Simulation summary

Q: What does r2SCAN give for orthorhombic AlCoFeGa in Pmmm, No. 47?
A: The permittivity at 633 nm (ε1) is 0.62 and the permittivity at 633 nm (ε2) is 17.

Task: estimate the r2SCAN result for Sr2Pt2In3Sn in Cm.
Answer: permittivity at 633 nm (ε1) -0.38 and permittivity at 633 nm (ε2) 15

Q: What does r2SCAN give for tetragonal AgCa$_{2}$Ga$_{7}$ in P$\bar{4}$m2, No. 115?
A: The permittivity at 633 nm (ε1) is -0.29 and the permittivity at 633 nm (ε2) is 28.

Task: estimate the r2SCAN+rVV10 result for Sr5YS6 in C2/m.
Answer: permittivity at 633 nm (ε1) 2.8 and permittivity at 633 nm (ε2) 0.26

Q: What does r2SCAN give for tetragonal Pt$_{2}$Ti$_{2}$Zn in P4/mbm, No. 127?
A: The permittivity at 633 nm (ε1) is -3.7 and the permittivity at 633 nm (ε2) is 25.

Q: What does r2SCAN give for MgZn2-type Os$_{2}$Tm?
A: The permittivity at 633 nm (ε1) is -2.0 and the permittivity at 633 nm (ε2) is 34.

Task: estimate the r2SCAN result for tetragonal AsGaNi$_{6}$ in P4/mmm, No. 123.
Answer: permittivity at 633 nm (ε1) -16 and permittivity at 633 nm (ε2) 26

Q: What does r2SCAN give for tetragonal MgPt$_{2}$Zn$_{2}$ in P4/mbm, No. 127?
A: The permittivity at 633 nm (ε1) is -8.8 and the permittivity at 633 nm (ε2) is 14.

Task: estimate the r2SCAN result for orthorhombic Al$_{5}$Pd$_{3}$Sr$_{2}$ in Ibam, No. 72.
Answer: permittivity at 633 nm (ε1) -11 and permittivity at 633 nm (ε2) 10

Q: What does r2SCAN give for rhombohedral Sb$_{2}$Ta$_{3}$Ti$_{3}$ in R32, No. 155?
A: The permittivity at 633 nm (ε1) is 3.9 and the permittivity at 633 nm (ε2) is 23.

Q: What does r2SCAN give for Y2CoPd in P4/mmm?
A: The permittivity at 633 nm (ε1) is 1.3 and the permittivity at 633 nm (ε2) is 17.

Task: estimate the r2SCAN result for monoclinic Au$_{3}$SiSn$_{2}$ in C2/c, No. 15.
Answer: permittivity at 633 nm (ε1) -9.7 and permittivity at 633 nm (ε2) 25

Q: What does r2SCAN give for orthorhombic Cd$_{3}$Ho in Cmcm, No. 63?
A: The permittivity at 633 nm (ε1) is -8.3 and the permittivity at 633 nm (ε2) is 16.

Q: What does r2SCAN give for tetragonal Al$_{4}$Ba$_{2}$In$_{3}$Mg in P$\bar{4}$m2, No. 115?
A: The permittivity at 633 nm (ε1) is 0.24 and the permittivity at 633 nm (ε2) is 32.

Q: What does r2SCAN+rVV10 give for monoclinic CuSe$_{2}$TeY$_{4}$ in P2/m, No. 10?
A: The permittivity at 633 nm (ε1) is -0.40 and the permittivity at 633 nm (ε2) is 7.2.

Q: What does r2SCAN give for tetragonal LaScSi in P4/nmm, No. 129?
A: The permittivity at 633 nm (ε1) is 11 and the permittivity at 633 nm (ε2) is 18.

Task: estimate the r2SCAN result for orthorhombic GeIr$_{5}$Sc$_{6}$ in Immm, No. 71.
Answer: permittivity at 633 nm (ε1) -7.1 and permittivity at 633 nm (ε2) 11

Task: estimate the r2SCAN result for LaMgPt2Zn2 in P-3m1.
Answer: permittivity at 633 nm (ε1) -7.8 and permittivity at 633 nm (ε2) 21

Q: What does r2SCAN give for hexagonal Hg$_{2}$La in P6/mmm, No. 191?
A: The permittivity at 633 nm (ε1) is -12 and the permittivity at 633 nm (ε2) is 18.

Q: What does r2SCAN give for tetragonal Ag$_{4}$GaMg in P4/mmm, No. 123?
A: The permittivity at 633 nm (ε1) is -14 and the permittivity at 633 nm (ε2) is 15.

Task: estimate the r2SCAN result for La4Pd12As in Im-3m.
Answer: permittivity at 633 nm (ε1) 8.2 and permittivity at 633 nm (ε2) 15

Task: estimate the r2SCAN result for orthorhombic La$_{6}$Pd$_{5}$Pt in Immm, No. 71.
Answer: permittivity at 633 nm (ε1) 5.2 and permittivity at 633 nm (ε2) 18

Task: estimate the r2SCAN result for La4Pd3Zn in Pmm2.
Answer: permittivity at 633 nm (ε1) -3.5 and permittivity at 633 nm (ε2) 15

Q: What does r2SCAN give for orthorhombic BaPt$_{2}$Zn$_{3}$ in Cmcm, No. 63?
A: The permittivity at 633 nm (ε1) is -5.7 and the permittivity at 633 nm (ε2) is 18.

Task: estimate the r2SCAN result for Ru2NbAl in Fm-3m.
Answer: permittivity at 633 nm (ε1) 30 and permittivity at 633 nm (ε2) 22

Task: estimate the r2SCAN result for orthorhombic MoSiZr in Pnma, No. 62.
Answer: permittivity at 633 nm (ε1) 7.6 and permittivity at 633 nm (ε2) 24

Q: What does r2SCAN give for orthorhombic Rh$_{5}$RuTa$_{6}$ in Immm, No. 71?
A: The permittivity at 633 nm (ε1) is 8.7 and the permittivity at 633 nm (ε2) is 23.

Q: What does r2SCAN give for rhombohedral PdPt$_{4}$Zn$_{2}$ in R$\bar{3}$m, No. 166?
A: The permittivity at 633 nm (ε1) is -11 and the permittivity at 633 nm (ε2) is 19.

Task: estimate the r2SCAN result for hexagonal InMg$_{3}$ in P6$_{3}$/mmc, No. 194.
Answer: permittivity at 633 nm (ε1) -30 and permittivity at 633 nm (ε2) 22

Q: What does r2SCAN give for monoclinic CuLaMg in C2/m, No. 12?
A: The permittivity at 633 nm (ε1) is -5.6 and the permittivity at 633 nm (ε2) is 16.

Q: What does r2SCAN give for tetragonal B$_{18}$Ba$_{2}$La in P4/mmm, No. 123?
A: The permittivity at 633 nm (ε1) is 7.8 and the permittivity at 633 nm (ε2) is 1.1.

Q: What does r2SCAN give for monoclinic Ca$_{3}$Cu$_{4}$Si$_{2}$ in C2/m, No. 12?
A: The permittivity at 633 nm (ε1) is -2.5 and the permittivity at 633 nm (ε2) is 19.